1. CrTa12 in R-3m: HSE12 calculated E_gap 0.0 eV
2. HfZrSiO6 in P3m1: HSEsol calculated E_gap 3.8 eV